We ran r²SCAN+rVV10 on BaCeCl6 (space group C2/m) and found that its mean Bader charge (Ba) is 1.68 e, its mean Bader charge (Ce) is 2.21 e and its mean Bader charge (Cl) is -0.65 e.